CsRbGa<sub>2</sub>TaO<sub>5</sub>(AsO<sub>4</sub>) in Pm | DFT (r2SCAN) | net magnetic moment μ 0.0 μ_B/atom
Zr<sub>2</sub>PdAu in P4/mmm | DFT (r2SCAN) | real permittivity ε′ at 633 nm -12 | imaginary part of the relative permittivity at 633 nm 9.0
Au<sub>5</sub>Sb in C2/m | DFT (r2SCAN) | Im ε<sub>inter</sub> at ħω = 0.5 eV 57 | Im ε<sub>inter</sub> at ħω = 0.75 eV 69 | Im ε<sub>inter</sub> at ħω = 1 eV 53 | Im ε<sub>inter</sub> at ħω = 1.25 eV 43 | Im ε<sub>inter</sub> at ħω = 1.5 eV 29 | Im ε<sub>inter</sub> at ħω = 2 eV 20
Na<sub>3</sub>TlO<sub>2</sub> in Pnma, p-type carriers | HSE06+SOC | S at carrier concentration 1e+18 cm⁻³ and T = 900 K 787 μV K⁻¹ | S at carrier concentration 1e+19 cm⁻³ and T = 900 K 589 μV K⁻¹ | S at carrier concentration 1e+20 cm⁻³ and T = 900 K 390 μV K⁻¹ | S at carrier concentration 1e+21 cm⁻³ and T = 900 K 191 μV K⁻¹
Fe2P-type Pt<sub>2</sub>Ge | DFT (r2SCAN) (remark: metallic, and in good metals electrons carry most of the heat) | ratio of bulk modulus to shear modulus 5.78 | longitudinal wave velocity 3.77 km s⁻¹ | shear wave velocity 1.41 km s⁻¹ | average sound speed v<sub>avg</sub> 1.60 km s⁻¹ | Debye temperature 192 K | minimum lattice thermal conductivity 0.59 W/m·K
crystalline Mo<sub>3</sub>Ru on top of a-Al<sub>2</sub>O<sub>3</sub>, with 7 O/nm² at the interface | DFT (r2SCAN) (remark: a learned potential made the glass) | vacuum WF of the gate electrode with the dielectric removed 5.475 eV | work of adhesion W<sub>ad</sub> for rigid separation 2.305 J/m^2
FeCu8 in I4/mmm, (001) surface, 5.3 Å film | EAM (force field) (remark: not the ground state) | surface formation energy 1.6 J/m^2
ordered Cd<sub>0.6</sub>Hg<sub>0.4</sub>Se in I-4m2, uniaxial strain ε = -1% along [100] | Stillinger-Weber (force field) | lowest zone-center optical phonon frequency (negative if imaginary) 43.49 1/cm
α-carbon tetrafluoride, at 0.5 GPa | DSH | calculated lowest direct bandgap 17.61 eV
Na<sub>3</sub>Lu(CO<sub>3</sub>)<sub>3</sub> in Ama2 | DFT (r2SCAN) | electron density-of-states effective mass 0.77 m0 | effective density of states at the conduction band edge at 300 K 1.7e+19 per cm³ | CB1–CB2 separation 0.26 eV | hole eff. mass 3.3 m0 | density of states effective mass of holes 3.6 m0 | effective density of states at the valence band edge at 300 K 1.7e+20 per cm³
BaPdS<sub>2</sub> in Cmcm, biaxial ε<sub>∥</sub> = -3%, (001) plane | TASK (remark: doubtful) | m<sub>e</sub>* 0.72 m0
V<sub>9</sub>Cr<sub>3</sub>Ni<sub>4</sub> in P4/mmm | DFT (r2SCAN) | K<sub>0</sub> 164 GPa